{"compound": "orthorhombic intermetallic Sr₂Mg₂Au", "space_group": "Immm", "method": "PBEsol", "unit cell volume (Z = 2) [Å³]": 298.4, "volume per atom [Å³]": 29.84}
{"compound": "trigonal Zn₂GeSe₃", "space_group": "P3m1", "method": "LDA", "unit-cell volume [Å³]": 145.0, "number of formula units Z": 1}